At the DFT (r2SCAN) level, Ni2RhIr2 [P-3m1] shows a conventional cell volume (5 atoms) of 64.70 Å³ and a volume per atom of 12.94 Å³.
At the r²SCAN+D3(BJ) level, SnO2 [P-3m1] shows a conventional cell volume (Z = 1) of 39.93 Å³.
According to DFT (PBEsol), NiPdGeSi [#6] has a cell volume of 110.6 Å³, a number of atoms in the cell of 8 and a volume per atom of 13.83 Å³.
At the PET-OMat-S (machine-learned potential) level, TaSb2BiO10 [#38] shows a cell volume of 498.1 Å³ and a number of formula units Z of 2.
At the HSE06+D3 level, TlAsSe3 [#4] shows a cell volume of 280.2 Å³ and a number of atoms in the cell of 10.
At the MACE-MPA-0 (machine-learned potential) level, InScCO [#186] shows a unit cell volume (8 atoms) of 112.9 Å³.
At the DFT (PBEsol) level, YGe [#11] shows a volume of the unit cell (4 atoms) of 88.09 Å³ and a volume per atom of 22.02 Å³.
According to hybrid DFT (HSE06), HfTi6SiC4 [#187] has a unit cell volume of 152.1 Å³ and a number of atoms in the cell of 12.